| Formula | Symmetry | Functional | Long-wavelength limit of the optical refractive index n∞ | Optical permittivity ε_opt | Refractive index at 589 nm | Optical birefringence (λ → ∞) | Birefringence at 589 nm | Abbe value |
|---|---|---|---|---|---|---|---|---|
| NaLaCu2F8 | I422, no. 97 | r2SCAN shifted to the HSE06 gap | 1.49 | 2.23 | 1.50 | 0.023 | 0.025 | 81 |